First-principles data

Sr₄Zn₂AlSi₅ (space group P6̄m2), neutral vacant Si site (site 2 of 4), 36-atom simulation cell
functional: r2SCAN
density of states N(E) averaged over approximately E_F ± 0.4 eV: 0.303 states/eV per atom

LiZrMn₂Se₆ (space group P3̄m1), neutral antisite Zr on the Se sublattice (next to 3 Li and 3 Mn), 30-atom simulation cell
functional: HSE06
density of states N(E) averaged over approximately E_F ± 0.4 eV: 0.216 states/eV per atom
spin polarization near the Fermi level: 71.26 %
total spin moment per cell: 23 μ_B
largest local magnetic moment (spin contribution): 4.097 μ_B

Pt₃Cu₂Al₁₀ (space group I4/mmm)
functional: r2SCAN
density of states N(E) averaged over approximately E_F ± 0.4 eV: 0.345 states/eV per atom

Hf₂GeSb (space group P6₃/mmc), Ga-on-Ge substitution, substituted fraction x = 1/8
functional: HSE06
density of states N(E) averaged over approximately E_F ± 0.4 eV: 0.389 states/eV per atom

chromium tetraboride (space group Pnnm)
functional: r2SCAN+rVV10
density of states N(E) averaged over approximately E_F ± 0.4 eV: 0.107 states/eV per atom

FeNb₂S₆ (space group Cc)
functional: LDA
density of states N(E) averaged over approximately E_F ± 0.4 eV: 0.422 states/eV per atom
spin polarization near the Fermi level: 8.81 %
largest local magnetic moment (spin contribution): 0.788 μ_B

ordered Ge₀.₁₂₅Si₀.₈₇₅ (space group R3̄m), B-on-Si substitution (next to 6 Si), substituted fraction x = 1/28
functional: HSE06
density of states N(E) averaged over approximately E_F ± 0.4 eV: 0.383 states/eV per atom

Y₂FeZnC (space group P4/mmm), Co-on-Fe substitution, substituted fraction x = 1/6
functional: HSE06
density of states N(E) averaged over approximately E_F ± 0.4 eV: 0.307 states/eV per atom

Ta₂RhAl₃ (space group P6₃/mmc)
functional: r2SCAN-L
density of states N(E) averaged over approximately E_F ± 0.4 eV: 0.600 states/eV per atom

TaNbS5 (space group Immm)
functional: PBEsol
density of states N(E) averaged over approximately E_F ± 0.4 eV: 0.522 states/eV per atom

Ru₃CoNi₂Al₆ (space group Amm2), Pd-on-Ru substitution (next to 8 Al, 2 Co, 1 Ni and 3 Ru), substituted fraction x = 1/6
functional: WC
density of states N(E) averaged over approximately E_F ± 0.4 eV: 0.396 states/eV per atom

Cu3Sn2Pb (space group R32), on the lattice of Ir3Sn2Pb
functional: HSE12
remark: doubtful
density of states N(E) averaged over approximately E_F ± 0.4 eV: 0.284 states/eV per atom